First-principles data

Compound & Space group & Method & Hyperbolic window width ΔE [eV] & Chroma C* & Color coordinate L* & a* (+ red, − green) & Color coordinate b* & Plasma energy (minimum over polarisation directions) [eV] \\
\hline
tetragonal Ta4GeB & P4/mcc & r²SCAN & 0.00 & 3 & 78 & 0.00 & 3 & 3.04 \\
TmTa2B6 & P6/mmm & r²SCAN & 0.00 & 2 & 74.9 & 2 & 2 & 6.25 \\
Hf4ZrN4 & I4/m & r²SCAN & 0.00 & 7 & 83 & -3 & 6 & 4.09 \\